DFT results

- trigonal AlBN2 in P-3m1, no. 164: DFT (LDA) conventional cell volume 90.97 Å³, number of formula units Z 2, volume per atom 11.37 Å³
- Ti3TaMn2 in P4/mmm: DFT-PBEsol conventional cell volume 84.97 Å³, number of formula units Z 1
- HgPtS2 in P21/c: r²SCAN+rVV10 conventional cell volume (Z = 2) 164.6 Å³
- ε-indium monoselenide in P-6m2, no. 187: PBE+D3 conventional cell volume 241.2 Å³, number of formula units Z 4
- orthorhombic LaAuO3 in Pbcm, no. 57: DFT-HSE06 conventional cell volume (Z = 4) 301.4 Å³
- tetragonal ErPt2Si2 in I4/mmm, no. 139: DFT-r2SCAN conventional cell volume (10 atoms) 168.6 Å³, volume per atom 16.86 Å³
- Sc3Si2 in P63mc: DFT-r2SCAN conventional cell volume (Z = 10) 973.5 Å³, volume per atom 19.47 Å³
- K3YV2O8 in P-3m1: DFT-HSE06 conventional cell volume 231.4 Å³, number of atoms in the cell 14, volume per atom 16.53 Å³
- monoclinic GaAl3B2As5P in Cm, no. 8: PET-OMat-S (machine-learned potential) conventional cell volume (Z = 2) 469.9 Å³
- orthorhombic Cd2TeSe in Pmc2_1, no. 26: DFT-HSE06 conventional cell volume 256.6 Å³, number of formula units Z 2
- Na2SrCeO4 in P2/m: DFT-r2SCAN conventional cell volume (8 atoms) 121.3 Å³
- hexagonal Sc4InGaC2 in P-6m2, no. 187: DFT-HSE06 conventional cell volume 143.4 Å³, number of formula units Z 1
- trigonal RuCoRh in P3m1, no. 156: MACE-MPA-0 (machine-learned potential) conventional cell volume 39.58 Å³, number of atoms in the cell 3, volume per atom 13.19 Å³
- SrAgTeF in P4/nmm: DFT-r2SCAN conventional cell volume 182.1 Å³, number of atoms in the cell 8
- wurtzite manganese(II) oxide: r²SCAN+U conventional cell volume (4 atoms) 53.20 Å³
- Hf2ZrCoNi2Al3 in Amm2: DFT-PBEsol conventional cell volume (18 atoms) 275.2 Å³, volume per atom 15.29 Å³